DFT-r2SCAN predicts that ScCuAgZn (space group F-43m, cubic) has a bulk elastic modulus of 104 GPa.